{"formula": "CaZnP", "sg": "C2/m", "xc": "HSE", "shortest Ca nearest-neighbour distance [angstrom]": 2.871, "maximum first-shell bond length around calcium [angstrom]": 3.248}